Calculated properties

RPBE predicts that OsIr (102) (#129) has a ΔE_ads of undissociated N₂ at the RPBE level of -0.32 eV.